r2SCAN gives MnRhAs2 (Pmc21) a shear modulus of 56.3 GPa, a Young's modulus of 140 GPa, a Poisson ratio of 0.25, a density of 8.03 g/cm³, a hydrostatic bulk modulus of 92.0 GPa and a universal anisotropy index of 0.55.
r2SCAN+rVV10 predicts that NaSbTe2 (R-3m) has a shear modulus of 20 GPa and a Young's modulus of 51 GPa.
r2SCAN gives Ca8Gd15CuO32 (C2/m) a shear modulus of 42 GPa and a Young's modulus of 113 GPa.
r2SCAN predicts that CaPdF6 (P-31c) has a shear modulus of 14.3 GPa, a Young's modulus of 36.1 GPa, a Poisson ratio of 0.27, a density of 3.84 g/cm³, a hydrostatic bulk modulus of 24.4 GPa and a universal anisotropy index of 3.6. Experimentally, CaPdF6 (LiSbF6 type, R-3) has a density of 3.8 g/cm³ (direct density measurement).
r2SCAN+U predicts that K2MnV2O7 (P-421m) has a shear modulus of 17 GPa and a Young's modulus of 44 GPa.
r2SCAN+rVV10 predicts that Ag2HgSnS4 (I-42m) has a shear modulus of 12.5 GPa, a Young's modulus of 35.0 GPa, a Poisson ratio of 0.40, a density of 5.66 g/cm³, a hydrostatic bulk modulus of 60.7 GPa and a universal anisotropy index of 1.2. As measured, Ag2HgSnS4 (orthorhombic) has a density of 5.774 g/cm³ (calculated from lattice parameters, X-ray).
r2SCAN+rVV10 gives Tm5Sb3 (P63/mcm) a shear modulus of 43.0 GPa, a Young's modulus of 109 GPa, a Poisson ratio of 0.27, a density of 9.79 g/cm³, a hydrostatic bulk modulus of 77.5 GPa and a universal anisotropy index of 0.14.
r2SCAN gives Na3PdIn3O8 (C2/m) a shear modulus of 50 GPa and a Young's modulus of 127 GPa.